KBaBP₂O₈ (space group Cc, monoclinic) by hybrid DFT (HSE06) -> calculated energy band gap 7.20 eV
Cs₂P₃(111)/Ge(111) junction by r2SCAN+rVV10 -> work of separation W_sep 0.570 J/m², minimum distance across the interface d_min 2.50 angstrom, interface dipole -2.71 eV
zinc ferrite (space group P3m1, trigonal) by r2SCAN+U -> effective valence band density of states (300 K) 7.5e+20 cm^-3, spacing between the uppermost valence band and the next one of like spin 0.00 eV, absolute energy difference between the majority- and minority-spin VBMs 0.07 eV
PtSi3As2 (space group P1), C on As's site, site 1a at 0.94 0.56 0.59, in the growth that favours it most by r2SCAN with HSE06 band edges -> defect formation energy at mid-gap 2.10 eV
K3Dy2HoS6 (space group C2/m) by r2SCAN+rVV10 -> potassium 3p occupation number per atom 6.0, normalized first moment of the occupied K 3p projected density of states about the VBM -12.75 eV, dysprosium 5d occupation number per atom 1.8, holmium 5d occupation number per atom 1.8, sulfur 3p occupation number per atom 4.9, normalized first moment of the occupied S 3p projected density of states about the VBM -1.48 eV
Ca₆Pb₂NCl (space group Fm3̄m, cubic) by r2SCAN+rVV10 -> principal EFG component Vzz at the Ca site -3.81 ×10²¹ V/m², calcium electric field gradient (EFG) asymmetry parameter 0.00, modulus of the calcium nuclear quadrupole coupling e²Qq/h 3.76 MHz, maximum calcium nuclear quadrupole resonance (NQR) frequency 0.805 MHz, principal EFG component Vzz at the Pb site 0.00 ×10²¹ V/m², principal EFG component Vzz at the N site 0.00 ×10²¹ V/m²
Ti₃N₂ (space group R3m, rhombohedral) by r2SCAN+rVV10 -> volume per atom 11.2 Å3/atom
fluorite-type radium fluoride by DFT (r2SCAN) -> BTE-calculated LTC along the a axis at 300 K using r2SCAN 8.64 W m⁻¹ K⁻¹, b-axis lattice thermal conductivity at 300 K from the Boltzmann transport equation with r2SCAN 8.64 W m⁻¹ K⁻¹, c-axis phonon thermal conductivity κph at T = 300 K (Boltzmann transport equation, r²SCAN meta-GGA) 8.64 W m⁻¹ K⁻¹, Λ50 at 300 K (phonon BTE, r2SCAN) 63.8 nm, mean κ_lat at 300 K with no phonon–isotope scattering (r2SCAN phonon BTE) 8.64 W m⁻¹ K⁻¹, four-phonon contribution to the total scattering rate of heat-carrying phonons at 300 K (BTE, r2SCAN) 11.4 %